Simulation summary

ordered Ba₀.₅Sr₀.₅AgP (space group No. 164) / r²SCAN+rVV10 / energy above hull: 0.0 meV/atom / cohesive energy: 3.83 eV/atom / density: 5.73 g/cm³
NiAl intermetallic (space group No. 59) / r²SCAN / lowest optical phonon at the zone centre (negative if imaginary): 109.0 cm⁻¹
Hf4CN2 (space group P-1) / optB88-vdW / density of states within about 0.4 eV of the Fermi level: 0.292 states/eV per atom
ScMn₄Si₂ (scandium manganese silicide) (space group No. 136) / r²SCAN / density: 5.22 g/cm³